With r²SCAN+rVV10 and r²SCAN, we obtain for wurtzite InP in P63mc an electron–LO-phonon coupling constant αe of 0.128, an electron polaron binding energy Ep of 5.4 meV, an electron polaron mass of 0.086 m_e, a Fröhlich α (holes) of 0.316, a hole polaron stabilization energy of 13 meV and a hole-polaron mass m_pol of 0.66 m_e.

Calculations on F2LaS2Y in No. 99 with DFT-r2SCAN yield an electron–LO-phonon coupling constant αe of 1.69, an electron polaron binding energy Ep of 74 meV, an electron polaron mass of 0.63 m_e, a Fröhlich α (holes) of 2.98 and a hole polaron stabilization energy of 133 meV.

With r²SCAN+rVV10 and r²SCAN, we obtain for zinc telluride in No. 186 an electron–LO-phonon coupling constant αe of 0.238, an electron polaron binding energy Ep of 6.1 meV, an electron polaron mass of 0.12 m_e, a Fröhlich α (holes) of 0.497, a hole polaron stabilization energy of 13 meV and a hole-polaron mass m_pol of 0.68 m_e.

With DFT-r2SCAN, we obtain for disodium cyanamide in No. 12 an electron–LO-phonon coupling constant αe of 3.11, an electron polaron binding energy Ep of 157 meV, an electron polaron mass of 1.3 m_e, a Fröhlich α (holes) of 6.25 and a ⟨ħω_LO⟩ of 48 meV.

With DFT-r2SCAN, we obtain for Y2(CN2)3 in R-3c an electron–LO-phonon coupling constant αe of 3.16, an electron polaron binding energy Ep of 207 meV and a ⟨ħω_LO⟩ of 64 meV.

With DFT-r2SCAN, we obtain for O5SSb in No. 2 an electron–LO-phonon coupling constant αe of 3.37, an electron polaron binding energy Ep of 170 meV, a Fröhlich α (holes) of 4.57, a hole polaron stabilization energy of 233 meV and a ⟨ħω_LO⟩ of 48 meV.

With DFT-r2SCAN, we obtain for CdHgO2 in No. 12 an electron–LO-phonon coupling constant αe of 0.863, an electron polaron binding energy Ep of 41 meV, an electron polaron mass of 0.43 m_e and a ⟨ħω_LO⟩ of 47 meV.

With DFT-r2SCAN, we obtain for K2MgMo2O8·2H2O in No. 2 an electron–LO-phonon coupling constant αe of 5.91 and a ⟨ħω_LO⟩ of 56 meV.